Computed values

[r2SCAN, from the optical spectrum] tetragonal Ba₂TaNb₄O₉ (P4/mmm): free-carrier plasma energy = 3.05 eV
[r2SCAN+rVV10, from the optical spectrum] tetragonal Li₇MgCu₄Ge₃Si (P-42m): free-carrier plasma energy = 6.07 eV
[r2SCAN, from the optical spectrum] Hf4Zn2O (C2/m): free-carrier plasma energy = 4.00 eV
[r2SCAN+rVV10, from the optical spectrum] cubic Ca₂InSb₁₃ (Fm-3m): free-carrier plasma energy = 4.69 eV